DFT results

Compound; Space group; Theory; Remark; Result
PbFCl-type lanthanum fluoride selenide; P4/nmm; DFT (r2SCAN); -; "unit cell volume 123.7 Å³; number of atoms in the cell 6"
intermetallic La3Rh4Pb13; Pm-3n; DFT (r2SCAN); -; "conventional cell volume 1035 Å³; number of atoms in the cell 40; volume per atom 25.87 Å³"
intermetallic NbMoCo; Cm; hybrid DFT (HSE06); -; "volume of the conventional unit cell 347.7 Å³; number of atoms in the cell 24; volume per atom 14.49 Å³"
Bi4TeS5; Pmc2_1; r2SCAN+rVV10; -; "cell volume V 559.2 Å³; number of formula units Z 2; volume per atom 27.96 Å³"
δ-Al3Ni2; -; PET-OMat-S (machine-learned potential); -; volume of the unit cell (5 atoms) 69.02 Å³
SrMg6Ga2; P4/mmm; TM; doubtful: the cell isn't fully relaxed; cell volume V (Z = 1) 206.0 Å³
intermetallic Ir4Zn3Sn; I4/mmm; SevenNet-0 (machine-learned potential); -; "conventional cell volume 236.6 Å³; number of atoms in the cell 16"
tantalum vanadium tungsten silicide (TaV2W2Si10); I4/mmm; DFT (r2SCAN); -; cell volume V (30 atoms) 398.7 Å³
CuIn8(PF6)7F6; P1; DFT (r2SCAN); -; cell volume (Z = 1) 1008 Å³
Al3PAs2; C222; GFN1-xTB (tight binding); -; unit cell volume (24 atoms) 516.3 Å³
gadolinium aluminate perovskite; -; r2SCAN+D3; -; "unit-cell volume 205.0 Å³; number of atoms in the cell 20; volume per atom 10.25 Å³"
lithium peroxide; C2/m; DFT (r2SCAN); -; unit cell volume (8 atoms) 69.87 Å³
alpha-Ga4GeO8; C2/m; DFT (r2SCAN); -; "unit cell volume (Z = 2) 282.1 Å³; volume per atom 10.85 Å³"
intermetallic CoCu3; C2/m; DFT (r2SCAN); doubtful; "volume of the unit cell (8 atoms) 90.66 Å³; volume per atom 11.33 Å³"
NbSi7C8; P3m1; SevenNet-0 (machine-learned potential); -; "volume of the conventional unit cell 174.8 Å³; number of formula units Z 1; volume per atom 10.93 Å³"
chalcopyrite copper aluminum disulfide; -; PBE0; -; "cell volume V 298.2 Å³; number of formula units Z 4"
TiW; Cmm2; DFT (PBEsol); -; "unit cell volume 190.6 Å³; number of formula units Z 6; volume per atom 15.88 Å³"
VCuCl2F; P2/m; PET-OMat-S (machine-learned potential); not the ground state; "cell volume V (5 atoms) 95.09 Å³; volume per atom 19.02 Å³"
niobium chromium carbide (Nb3CrC4); Pm-3m; BEEF-vdW; -; "conventional cell volume 86.69 Å³; number of formula units Z 1; volume per atom 10.84 Å³"
intermetallic Nb2Ni; I4/mcm; DFT (r2SCAN); -; "volume of the conventional unit cell 186.9 Å³; number of atoms in the cell 12"
intermetallic MnCoNi10; C2/m; hybrid DFT (HSE06); -; unit cell volume (24 atoms) 272.4 Å³
molybdenum indium telluride (Mo3InTe3); P6_3/m; DFT (r2SCAN); -; unit cell volume (Z = 2) 367.1 Å³
reedmergnerite (NaSi3BO8); -; vdW-DF2; -; "unit-cell volume 306.5 Å³; number of formula units Z 2"
intermetallic ScTa2In4; I4/mmm; DFT (PBEsol); -; unit cell volume (Z = 2) 289.2 Å³